First-principles data

formula	symmetry	theory	calculated band gap [eV]
CaGeS2	P21/m, No. 11	HSE06	1.49
CdCa2Br6	C2/m, No. 12	HSE06+D3(BJ)	4.31
SnInTi2	P4/mmm, No. 123	r2SCAN	0.00
ZnSr2Sb2	Ibam, No. 72	HSE06	0.43
ScPSe3S	P-1, No. 2	HSE06	2.06
Pu2Pa3O9	I-4m2, No. 119	r²SCAN+U	0.00
SnZn2Se4	I-42m, No. 121	HSE06	2.06
Zr4LuLa3O14	R-3m, No. 166	HSE06	5.11